Simulation summary

CsCl-type LaMg was studied in PET-MAD-S 1.6 (machine-learned potential), where its cell volume V equals 63.15 Å³ and its number of atoms in the cell equals 2.

Within SevenNet-0 (machine-learned potential), tetragonal Cd4S2SeTe [I-4] is found to have a cell volume V of 470.9 Å³, a number of formula units Z of 2 and a volume per atom of 29.43 Å³.

BeZnPb2P2As2 [P1] was studied in PBEsol, where its cell volume V (8 atoms) equals 185.7 Å³ and its volume per atom equals 23.21 Å³.

orthorhombic SrHfPt2 [Cmmm] was studied in PET-OMat-S (machine-learned potential), where its cell volume V (Z = 2) equals 174.3 Å³.